Q: What does r2SCAN meta-GGA give for MoCrC in P2_1/c?
A: The unit cell volume is 138.4 Å³, the number of atoms in the cell is 12 and the volume per atom is 11.53 Å³.

Task: estimate the BEEF-vdW result for NaSbTe2 in P4mm.
Answer: unit cell volume 134.3 Å³ and number of formula units Z 1

Task: estimate the vdW-DF3-opt1 result for WPdSi in Pnma.
Answer: volume of the conventional unit cell (12 atoms) 171.3 Å³ and volume per atom 14.27 Å³

Q: What does r2SCAN+rVV10 give for Mn3Si2Se6 in P-31c?
A: The unit cell volume (Z = 2) is 484.4 Å³ and the volume per atom is 22.02 Å³.

Task: estimate the DFT-LDA result for RbNa3Br4 in Pm-3m.
Answer: volume of the conventional unit cell 229.0 Å³ and number of formula units Z 1

Q: What does PBE+D3(BJ) give for Bi2InSbTe6 in Pm?
A: The cell volume V (Z = 1) is 322.7 Å³ and the volume per atom is 32.27 Å³.

Q: What does r2SCAN meta-GGA give for Sn4Ge2SeTe5 in P3m1?
A: The conventional cell volume (Z = 1) is 365.4 Å³.

Task: estimate the DFT-LDA result for Ca2Pd3Cu in R-3m.
Answer: unit cell volume (hexagonal axes, 18 atoms) 309.0 Å³ and volume per atom 17.17 Å³